First-principles data

crystal & symmetry & case & theory & remark & result \\
\hline
La8Sn5Sb & I-4 & - & DFT-r2SCAN & - & ρ × λ (worst axis) 52.4 ×10⁻¹⁶ Ω m² \\
SrAg6Au6 & Immm & - & DFT-r2SCAN & - & formation energy per atom -0.21 eV per atom \\
Sr2CaF7 & C2/m & - & DFT-r2SCAN & - & volumetric mass density 4.10 g/cc \\
tetragonal BaRhGe₃ & I4mm, #107 & - & DFT-r2SCAN & - & largest phonon frequency in the Brillouin zone 218 cm^-1; mean vibrational frequency 134 cm^-1; Debye temperature from the mean lattice vibrational frequency 256 K; largest frequency gap in the phonon band structure 0 cm^-1; zero-point energy 24.8 meV/atom; constant-volume specific heat (Cv, 298 K) 0.262 kJ/(kg K) \\
monoclinic Sn₃P₄ & C2/m, #12 & - & DFT-r2SCAN & - & average volume of tin atoms by Bader partitioning 21.1 Å3; average volume of phosphorus atoms by Bader partitioning 24.4 Å3 \\
monoclinic Ca₄GdO(BO₃)₃ & Cm, #8 & - & B3LYP & - & elastic modulus C33 163 GPa; elastic modulus C44 33.4 GPa; elastic modulus C66 53.2 GPa \\
Na3Ag4F8 & C2/m & - & DFT-r2SCAN & - & shortest Ag–F bond length 2.22 Å; shortest Na–F bond length 2.28 Å \\
orthorhombic Cs₆SF₄ & Cmcm, #63 & - & r²SCAN+rVV10 & - & formation energy per atom -2.45 eV per atom \\
orthorhombic Sc₂CrSbO₈ & Cmmm, #65 & neutral scandium vacancy defect, 24-atom cell & DFT-HSE06 & doubtful & calculated widest band gap in the vicinity of the Fermi level 0.821 eV \\
orthorhombic Cu₂HgSiSe₂S₂ & Fmm2, #42 & europium replacing mercury, in the growth that favours it most & r²SCAN with HSE06 band edges & further charges may be stable & formation energy at the VBM for charge state 0 0.80 eV \\
hexagonal Ba₃Sr₃Sb₂N₂ & P6₃/mmc, #194 & electron trapped by its own lattice distortion & r²SCAN+rVV10 & no self-trapped carrier was found & energy gain of the trapped state over the delocalized state 0.00 eV \\
cubic Pt₃In₇ & Im3̄m, #229 & - & DFT-r2SCAN & - & modulus of rigidity (G) 48.3 GPa; Young's modulus 125 GPa; Poisson's ratio 0.30; volumetric mass density 10.7 g/cc; modulus of hydrostatic compression 103 GPa; universal elastic anisotropy index 0.09 \\
triclinic C₁₂H₁₂I₄CuN₂ & P1̄, #2 & - & r²SCAN+D3(BJ) & doubtful: a missing or small moment may come from starting with too little spin, or none & calculated band-gap energy 0.00 eV \\
monoclinic Ti₄Mn₂Zn₃C₃ & C2/c, #15 & - & DFT-r2SCAN & - & magnetization M 0.41 μB/atom \\
NaBe2(BO3)F2 & C2 & - & DFT-r2SCAN & - & m*_DOS (electrons) 0.61 m0; 300 K effective density of conduction-band states NC 1.2e+19 per cm³; ΔE to next CB 1.85 eV; effective mass of holes 4.3 m0; hole density-of-states effective mass 6.3 m0; Nv at 300 K 3.9e+20 per cm³ \\
triclinic SrZr₇SbO₁₆ & P1, #1 & - & r²SCAN0 & - & highest magnetic moment on any atom 0.11 μB; magnetisation μ0M 0.04 T \\
Ta3W6Mo2 & C2/m & - & DFT-r2SCAN & - & Ta-site bond length averaged over the 8 nearest neighbours 2.773 Å \\
monoclinic ordered Bi₂Te₂.₅Se₀.₅ & C2/m, #12 & hole-type charge carriers & HSE06 + spin-orbit coupling & - & Seebeck coefficient α for a doping density of 1e+18/cm³ at 600 K -31 uV/K; Seebeck coefficient α for a doping density of 1e+19/cm³ at 600 K -31 uV/K; Seebeck coefficient α for a doping density of 1e+20/cm³ at 600 K -23 uV/K; Seebeck coefficient α for a doping density of 1e+21/cm³ at 600 K 38 uV/K \\
AgCuF3 & Pnma & (001) surface, 8.3 Å film & DFT-PBEsol & - & avg. NN distance rNN 1.986 Å; distance between the top and bottom atomic planes of the slab 7.338 Å; minimum interatomic distance 1.838 Å \\
LaCoIrP2 & I-4m2 & - & DFT-r2SCAN & - & number of 5d electrons per lanthanum atom in filled states 2.2; centroid of the occupied La 5d PDOS (EF = 0) -3.10 eV; number of 4f electrons per lanthanum atom in filled states 0.2; centroid of the occupied La 4f PDOS (EF = 0) -1.85 eV; number of 3d electrons per cobalt atom in filled states 7.9; centroid of the occupied Co 3d PDOS (EF = 0) -2.30 eV \\
rhombohedral Ra₂NiPoO₆ & R3̄m, #166 & - & r²SCAN+U & - & average Bader charge of Ra 1.66 e; average Bader charge of Ni 1.33 e; average Bader charge of Po 2.91 e; average Bader charge of O -1.26 e \\
tetragonal ordered BeTe₀.₅Se₀.₅ & P4̄m2, #115 & electron carriers & r²SCAN + spin-orbit coupling & - & Seebeck coefficient α for a doping density of 1e+18/cm³ at 900 K -546 uV/K; Seebeck coefficient α for a doping density of 1e+19/cm³ at 900 K -352 uV/K; Seebeck coefficient α for a doping density of 1e+20/cm³ at 900 K -185 uV/K \\
trigonal ordered Zr₀.₂Ti₀.₈S₂ & P3̄m1, #164 & - & rVV10 & - & cell volume per atom 20.3 Å³ per atom \\
monoclinic Ba₂CaCuV₂F₁₄ & C2/c, #15 & - & DFT-HSE06 & - & calculated smallest valence-to-conduction band separation at the same k-point 3.30 eV \\
orthorhombic KCuHfS₃ & Cmcm, #63 & electron carriers & HSE06 + spin-orbit coupling & - & Seebeck coefficient α for a doping density of 1e+18/cm³ at 300 K -571 uV/K; Seebeck coefficient α for a doping density of 1e+19/cm³ at 300 K -375 uV/K; Seebeck coefficient α for a doping density of 1e+20/cm³ at 300 K -194 uV/K; Seebeck coefficient α for a doping density of 1e+21/cm³ at 300 K -59 uV/K \\
triclinic Ag₃AuF₁₂ & P1̄, #2 & (001) facet, terminated by half a plane of F over F and F & DFT-r2SCAN & - & average surface energy of the two slab faces 0.30 J/m^2; mean surface stress (fxx + fyy)/2 (tension positive) 0.3 N/m \\
monoclinic BaSn₆Bi₂ & C2/m, #12 & - & r²SCAN+rVV10 & - & Drude plasma frequency 3.36 eV; √⟨v_F²⟩ 6.82 ×10⁵ m/s; figure of merit ρ0λ 32.1 ×10⁻¹⁶ Ω m²; lowest free-carrier plasma energy 2.28 eV; largest principal plasma frequency 4.08 eV; product of resistivity and electron mean free path along the most favourable axis 23.1 ×10⁻¹⁶ Ω m² \\
tetragonal AuSn₄ & I4₁/a, #88 & - & DFT-r2SCAN & elastically unstable & stiffness coefficient c11 50.7 GPa; stiffness coefficient c12 52.0 GPa; stiffness coefficient c13 43.5 GPa; stiffness coefficient c33 81.4 GPa; stiffness coefficient c44 -8.5 GPa; stiffness coefficient c66 6.0 GPa \\
orthorhombic Sc₂FeRuIn₂ & Amm2, #38 & +2.4% uniaxial strain along [100] & MACE-MPA-0 (machine-learned potential) & - & lowest optical phonon frequency at Γ (imaginary shown as negative) 78.59 cm^-1 \\
RuTa2O7F & Cmmm & at 300 K & DFT-r2SCAN & - & lattice thermal conductivity κL 14 W m-1 K-1; κ_lat without phonon-isotope scattering 14 W m-1 K-1; lattice thermal conductivity of a polycrystal with 100 nm grains 9.8 W m-1 K-1; lattice thermal diffusivity 5.4 mm²/s; CV 2.64 MJ/(m³ K); heat-capacity-weighted phonon–phonon linewidth in per cent of frequency 2.1 \\
quadruple perovskite NdCu₃Ru₄O₁₂ & - & - & r²SCAN+U & - & formation energy per atom -1.44 eV per atom \\
rhombohedral MgHfO₃ & R3c, #161 & - & G0W0@r²SCAN, before the exciton & - & calculated QP gap Eg (G₀W₀, no e–h interaction) 7.66 eV \\